DFT results

Formula & Space group & Case & Theory & Remark & Lowest stable charge [e] \\
\hline
HfZrO4 & Pc & La on Hf's site next to Ti on Hf's site, an ordered alloy & DFT-HSE06 & shallow levels aren't counted & -3 \\
bixbyite indium sesquioxide & - & complex of an In vacancy and a Zr-on-In substitution & DFT-HSE06 & shallow levels aren't counted & -2 \\
sinoite (disilicon dinitride oxide) & - & complex of a Si vacancy and a N vacancy & DFT-HSE06 & v_N–v_Si(-3) can rearrange into a lower defect; v_N–v_Si(-3) may not be converged; v_N–v_Si can rearrange into a lower defect; shallow levels aren't counted & -3 \\
cubic scandium(III) oxide & - & Sc vacancy & DFT-HSE06 & shallow levels aren't counted & -3 \\
rutile tin(IV) oxide & P4$_{2}$/mnm, #136 & complex of an interstitial H atom and a Sn vacancy & DFT-HSE06 & v_Sn–H_i can rearrange into a lower defect; shallow levels aren't counted & -3 \\
β-trisilicon tetranitride & - & complex of a Si-on-N antisite and a P-on-Si substitution & DFT-HSE06 & some electrons of P_Si–Si_N(-4) may be the host's own; P_Si–Si_N(-4) may not be converged; P_Si–Si_N can rearrange into a lower defect; the host may rearrange around P_Si–Si_N(-4); shallow levels aren't counted & -4 \\
zinc-blende gallium monoarsenide & - & complex of an As vacancy and an O-on-As substitution & DFT-HSE06 & O_As–v_As(-2) can rearrange into a lower defect; the host may rearrange around O_As–v_As(-2); O_As–v_As can rearrange into a lower defect; shallow levels aren't counted & -2 \\
alpha-aluminium oxide & R$\bar{3}$c, #167 & complex of an O vacancy and a Cl-on-O substitution & DFT-HSE06 & the host may rearrange around Cl_O–v_O(-2); a lower state of Cl_O–v_O(-2) may be missing; shallow levels aren't counted & -2 \\
rutile GeO2 & P42/mnm & As on Ge's site next to a vacancy of Ge & DFT-HSE06 & As_Ge–v_Ge can rearrange into a lower defect; shallow levels aren't counted & -3 \\
alpha-gallium mononitride & - & complex of an interstitial F atom and a Be-on-Ga substitution & DFT-HSE06 & Be_Ga–F_i can rearrange into a lower defect; shallow levels aren't counted & -2 \\
monoclinic hafnium dioxide & - & Ca-on-Hf substitution & DFT-HSE06 & shallow levels aren't counted & -2 \\